Simulation summary

crystal; symmetry; functional; remark; result
YGa; Pnma; r²SCAN; -; unit cell volume (8 atoms) 190.6 Å³
TaCu₂Al; P4/mmm; LAK; -; "unit cell volume 58.53 Å³; number of formula units Z 1"
NaBiZr₂O₆; P4mm; r²SCAN; -; unit cell volume (Z = 1) 143.9 Å³
Ta₂Fe₂O₆F; Imma; PBE+U; -; "unit cell volume (Z = 4) 523.6 Å³; volume per atom 11.90 Å³"
NbTeSe; P3m1; r²SCAN; -; unit cell volume (Z = 1) 77.37 Å³
n = 2 Ruddlesden–Popper Sr₃Ti₂O₇; -; HSE; -; "unit cell volume 308.4 Å³; number of formula units Z 2"
TaNiSi₂; Pmn2₁; MACE-MPA-0 (machine-learned potential); -; "unit cell volume (8 atoms) 104.4 Å³; volume per atom 13.05 Å³"
Ca₂MgNi₂; Immm; PET-OMat-S (machine-learned potential); -; "unit cell volume 209.0 Å³; number of atoms in the cell 10"
Hf2N; P-3m1; HSEsol; -; "unit cell volume 45.71 Å³; number of atoms in the cell 3"
ScGaAl2Sb4; P4/mmm; SevenNet-0 (machine-learned potential); -; "unit cell volume 196.5 Å³; number of atoms in the cell 8"
WOF4; P-1; BLYP; it relaxed far from the starting structure; "unit cell volume (Z = 4) 1587 Å³; volume per atom 66.13 Å³"
BiScTe₃; R3m; r²SCAN; -; unit cell volume (hexagonal axes, Z = 3) 501.0 Å³
hexagonal Pd₂As; -; PET-MAD-S 1.6 (machine-learned potential); -; "unit cell volume (9 atoms) 141.4 Å³; volume per atom 15.71 Å³"
GaAl₅N₃P₃; P3m1; r²SCAN; -; unit cell volume (12 atoms) 179.6 Å³
TlInS3; R3m; PBE+D3(BJ); -; "unit cell volume (hexagonal axes) 337.0 Å³; number of atoms in the cell 15"
Sr₂TiIrS₆; I4/m; GGA-PBE; -; "unit cell volume 418.0 Å³; number of formula units Z 2"
Ba2SrCaC4O12; Pm; GGA-PBEsol; -; unit cell volume (20 atoms) 274.9 Å³
LaMg6Al2; P4/mmm; GGA-PBEsol; -; "unit cell volume 207.6 Å³; number of atoms in the cell 9; volume per atom 23.07 Å³"
HfAg; P4/nmm; rSCAN; -; "unit cell volume 76.78 Å³; number of atoms in the cell 4"
La(CN2)F; P21/m; r²SCAN; -; "unit cell volume 134.8 Å³; number of atoms in the cell 10"
Sr₂ZnN₂; Fmmm; LDA+U; -; unit cell volume (Z = 4) 359.6 Å³
wurtzite GaAs; -; PET-OMAD-S (machine-learned potential); -; "unit cell volume (Z = 2) 90.84 Å³; volume per atom 22.71 Å³"
HfVN₂; P4/mmm; GGA-PBEsol; -; unit cell volume (4 atoms) 40.52 Å³
CaPt(CN)₂; P3̄m1; r²SCAN; -; "unit cell volume 74.58 Å³; number of formula units Z 1; volume per atom 12.43 Å³"